CsSrLaNi$_{6}$P$_{6}$ [P4/nmm, tetragonal] | DFT (r2SCAN) | plasma frequency along a: 4.94 eV | plasma frequency along b: 4.94 eV | plasma frequency along c: 0.26 eV | ratio of the middle to the lowest plasma frequency: 16.5
Sc$_{3}$Pt$_{2}$ [I4/mmm, tetragonal] | r2SCAN+rVV10 | plasma frequency along a: 5.54 eV | plasma frequency along b: 5.54 eV | plasma frequency along c: 3.86 eV | highest plasma frequency of any direction: 5.54 eV
La4Te3I2 [P-3m1] | DFT (r2SCAN) | plasma frequency along a: 3.52 eV | plasma frequency along b: 3.52 eV | plasma frequency along c: 0.34 eV